Simulation summary

Formula  Symmetry  Method  Linear specific heat coefficient at the r2SCAN level [mJ/(mol K²)]  lab value
CaGaSi  P-6m2, #187  r2SCAN with the coupling to phonons  5.27  CaGaSi (phase not stated): Sommerfeld coefficient = 3.9 mJ/(mol K²)